{"compound": "cubic GaP", "method": "r²SCAN+D4", "cell volume [Å³]": 160.2, "number of formula units Z": 4, "volume per atom [Å³]": 20.02}
{"compound": "D022 TaAl3", "method": "PBE", "unit-cell volume [Å³]": 127.9, "number of atoms in the cell": 8}
{"compound": "Hg2O", "space_group": "No. 2", "method": "r²SCAN+rVV10", "conventional cell volume [Å³]": 341.6, "number of atoms in the cell": 18}
{"compound": "B1 TiC", "method": "GFN1-xTB (tight binding)", "conventional cell volume [Å³]": 78.38, "number of formula units Z": 4, "volume per atom [Å³]": 9.798}
{"compound": "Hf2Nb3", "space_group": "No. 166", "method": "PBE", "cell volume (hexagonal axes, 15 atoms) [Å³]": 295.1, "volume per atom [Å³]": 19.67}
{"compound": "InGa2P3", "space_group": "No. 156", "method": "PBE+D3", "cell volume (6 atoms) [Å³]": 134.3}
{"compound": "hexagonal Ni3Sn", "method": "PBE", "cell volume V [Å³]": 105.5, "number of atoms in the cell": 8}
{"compound": "Cs2SbF5", "space_group": "No. 107", "method": "r²SCAN", "volume of the unit cell (16 atoms) [Å³]": 382.7}